Computed values

Task: estimate the r²SCAN result for Co<sub>2</sub>Zn<sub>2</sub>Si (P-3m1, no. 164) (at the lattice parameters of Co<sub>2</sub>Al<sub>2</sub>Si).
Answer: average nearest-neighbor distance 2.355 Å and average distance from the Zn site to its 11 nearest neighbors 2.627 Å

Q: What does r²SCAN give for AgAu (P4/mmm) (3 + 3 superlattice) (remark: doubtful: the cells may differ in a second way, such as a distortion that only some of them made, so their differences needn't come from the stated change)?
A: The average nearest-neighbor distance is 2.845 Å, the unit-cell parameter a is 3.428 Å, the c-axis lattice parameter is 8.988 Å, the avg. distance from Au to its 8 NNs is 2.852 Å and the avg. distance from Ag to its 8 NNs is 2.847 Å.